crystal; symmetry; case; theory; result
ordered Sc2Te2.5Se0.5; C2/m; at 300 K; r²SCAN+rVV10; "cubic-to-harmonic force ratio in percent at classical thermal displacements 20; four-phonon percentage of the total scattering rate of heat-carrying phonons 7; off-diagonal contribution to lattice thermal conductivity in percent 4"
Sr5CaTe6; C2/m; at 600 K; r²SCAN+rVV10; "cubic-to-harmonic force ratio in percent at classical thermal displacements 28; four-phonon percentage of the total scattering rate of heat-carrying phonons 19"
Ge2Se3; R-3m; at 300 K; r²SCAN+rVV10; "cubic-to-harmonic force ratio in percent at classical thermal displacements 20; four-phonon percentage of the total scattering rate of heat-carrying phonons 6; off-diagonal contribution to lattice thermal conductivity in percent 4"
monoclinic Dy2O3; C2/m; at 300 K; r2SCAN meta-GGA; "cubic-to-harmonic force ratio in percent at classical thermal displacements 15; four-phonon percentage of the total scattering rate of heat-carrying phonons 14; off-diagonal contribution to lattice thermal conductivity in percent 13"